Calculated properties

| formula | space group | method | unit cell volume (4 atoms) [Å³] |
|---|---|---|---|
| beta-Sn | I41/amd | GFN1-xTB (tight binding) | 89.05 |